Calculated properties

At the DFT-PBEsol level, Li substituting for Si (site 1 of 2) in 4H-SiC (space group P63mc) (1 in 16) (remark: doubtful: the moment doesn't fit the electron count, so bands are partly filled on this k-mesh) shows a net spin magnetisation per cell of 1.436 μ_B and a maximum local spin moment of 0.151 μ_B.
According to DFT (LDA), O substituting for P (site 3 of 3) in Ga4Al3P7 (space group R3) (1 in 21) (remark: doubtful) has a net spin magnetisation per cell of 0.000 μ_B and a maximum local spin moment of 0.000 μ_B.
At the DFT-r2SCAN level, Te substituting for I in a sheet of RhClI2 (1 in 16) shows a net spin magnetisation per cell of 1 μ_B and a maximum local spin moment of 0.394 μ_B.
At the DFT-PBEsol level, Mn_Cr in tetragonal IrCrTi2 (space group P4/mmm, No. 123) (x_Mn = 25%) (remark: doubtful) shows a net spin magnetisation per cell of 0.793 μ_B and a maximum local spin moment of 0.316 μ_B.
According to DFT-HSE06, Va_Mg⁰ in cubic MgLi2Si (space group F-43m, No. 216) (64 atoms per supercell) (remark: doubtful) has a net spin magnetisation per cell of 2 μ_B.
At the DFT-PBEsol level, C_N (site 3 of 3) in rhombohedral Al2Ga4N5P (space group R3, No. 146) (site fraction 1/10) (remark: doubtful: the moment doesn't fit the electron count, so bands are partly filled on this k-mesh) shows a net spin magnetisation per cell of 0.747 μ_B and a maximum local spin moment of 0.149 μ_B.
At the PBEsol+SOC level, Co_Cu in orthorhombic copper zinc germanium sulfide (x_Co = 25%) shows a net spin magnetisation per cell of 2.002 μ_B, a maximum local spin moment of 1.745 μ_B and a maximum magnitude of the site-projected orbital moment of 0.174 μ_B.
According to DFT-PBEsol, Sb_Te (next to 2 Cd and 2 Zn) in orthorhombic Zn3CdSe2Te2 (space group Amm2, No. 38) (site fraction 1/8) (remark: doubtful: the moment doesn't fit the electron count, so bands are partly filled on this k-mesh) has a net spin magnetisation per cell of 0.625 μ_B and a maximum local spin moment of 0.128 μ_B.
According to DFT-PBEsol, Va_F⁰ (4-fold site) in monoclinic KGeF3 (space group P21/m, No. 11) (30 atoms per supercell) has a net spin magnetisation per cell of 1 μ_B and a maximum local spin moment of 0.111 μ_B.
According to LDA+U, Ni substituting for Al in delafossite AgAlO2 (space group R-3m) (25% Ni) has a net spin magnetisation per cell of 1 μ_B and a maximum local spin moment of 1.136 μ_B.
At the DFT-PBEsol level, Li_i⁰ in monoclinic BiMg2Na3O6 (space group C2/m, No. 12) (36 atoms per supercell) shows a net spin magnetisation per cell of 0.926 μ_B and a maximum local spin moment of 0.131 μ_B.
At the DFT-r2SCAN level, Pd_Cu in copper molybdate-III (site fraction 1/4) (remark: not the ground state; doubtful) shows a net spin magnetisation per cell of 3 μ_B.
According to r²SCAN+rVV10, Co_In in cubic PtGa2In6O8 (space group Fm-3m, No. 225) (site fraction 1/12) has a net spin magnetisation per cell of 4 μ_B and a maximum local spin moment of 2.776 μ_B.
At the DFT-PBEsol level, a neutral Sc vacancy (site 2 of 2) in Sc4InN5 (space group R-3m) (30-atom cell) (remark: doubtful: the moment doesn't fit the electron count, so bands are partly filled on this k-mesh) shows a net spin magnetisation per cell of 1.929 μ_B and a maximum local spin moment of 0.285 μ_B.
According to r²SCAN+rVV10, Te_Ta in rhombohedral TaLaBa2O6 (space group R-3, No. 148) (site fraction 1/4) (remark: doubtful) has a net spin magnetisation per cell of 0.926 μ_B.
At the MS0 level, Va_N⁰ (site 1 of 2) in rhombohedral CuK3C4N4 (space group R3c, No. 161) (24 atoms per supercell) shows a net spin magnetisation per cell of 3 μ_B and a maximum local spin moment of 1.144 μ_B.